Sr2CuO3 (Immm), double counting: fixed, bands: pbesol, kelvin: 600
functional: PBEsol+DMFT at 600 K with a fixed double counting
magnetic-ion share of the DMFT DOS at the gap edge where that share is smaller (0 if gapless or if a wide band sets the gap): 0.00 %

In2SeS (R3m)
functional: r2SCAN+rVV10
shear modulus of elasticity: 19.0 GPa
E: 48.6 GPa
negative ratio of transverse to axial strain: 0.28
mass per unit volume: 5.70 g/cm³
bulk modulus −V(∂P/∂V): 34.9 GPa
universal anisotropy: 0.47

Rb2PbPdF6 (Fm-3m)
functional: r²SCAN
Néel temperature T_N: 61 K
T_MF: 84 K
θ_CW: -142 K
bandwidth of the spin-wave dispersion: 29 meV

CaPd2Sn3 (C2/m)
functional: r²SCAN
N_3d(E_F) of Ca in states/(eV·Ca atom): 0.25
N_4d(E_F) of Pd in states/(eV·Pd atom): 0.17
N_5s(E_F) of Sn in states/(eV·Sn atom): 0.073
N_5p(E_F) of Sn in states/(eV·Sn atom): 0.31

wurtzite GaN (P63mc), vacancy of N next to interstitial H
functional: HSE
remark: the atom fills the vacancy
μ_spin(q = +2): 0 Bohr magnetons

NiGe (P4/nmm), -1.5% biaxial strain in the (110) plane
functional: HISS
remark: without LO-TO splitting
top zone-centre optical mode: 313 cm-1

SrCaMgAs2 (Cmc2_1)
functional: HSE06 with spin–orbit coupling
intrinsic conductivity normalised by the relaxation time τ at 900 K: 0.00042 ×10¹⁸ per Ω m s

CsK(BH4)2 (R-3m)
functional: strained cells' stresses (r2SCAN)
longitudinal modulus used as AMSET input: 24 GPa

Gd10Lu3Sc3O24 (R3)
functional: r2SCAN+U ΔSCF, scaled to measurement
estimated position of the lowest-energy 4f–5d absorption of trivalent cerium: 2.26 eV

GaAl7O12 (R-3), Si substitutional on Ga
functional: r2SCAN with HSE06 band edges
number of unpaired electrons per defect of charge +1: 0.00
number of unpaired electrons per defect of charge 0: 1
number of unpaired electrons per defect of charge -1: 0.00

NaAc2OsSe6 (Fm-3m)
functional: GGA-PBEsol
calculated band-gap energy: 0.00 eV

La2SiAs (Cmcm)
functional: r2SCAN+rVV10
unscreened plasma energy of the conduction electrons: 2.34 eV
minimum Drude plasma frequency over polarization directions: 1.66 eV
lowest plasmon energy ħω_pl: 12.63 eV
fraction of incident sunlight absorbed by an opaque specimen: 60 %
visible light transmittance of a 10 nm film: 39 %
spectral width of the hyperbolic regime: 0.00 eV

LiHfPtIn (F-43m)
functional: r²SCAN
density of states effective mass for electrons: 2.7 mₑ
effective conduction band density of states (300 K): 1.1e+20 cm^-3
energy separation between the two lowest conduction bands: 0.90 eV
hole effective mass m_p*: 0.60 mₑ
hole DOS effective mass: 3.8 mₑ
effective density of states for holes at T = 300 K: 1.8e+20 cm^-3

TlI3 (P-3c1), (12-32) surface
functional: r2SCAN+rVV10
surface energy σ: 0.23 J m⁻²

AgTaO3 (Pnma), at 300 K
functional: r²SCAN
ρc_v: 2.82 MJ/(m³ K)
third-order anharmonic force in classically sampled thermal configurations as a percent of the harmonic force: 16

AgInP2Se6 (P-31c)
functional: r2SCAN+rVV10 shifted to the HSE06 gap
calculated offset of the absorption onset above the band gap: 0.65 eV
direct-transition absorption onset at α = 10 × 10⁴ cm⁻¹: 2.86 eV
linear absorption coefficient (direct transitions, 589 nm): 1.0 per μm
η_max of an ideal 0.5 μm thick solar cell (direct transitions only): 15.4 %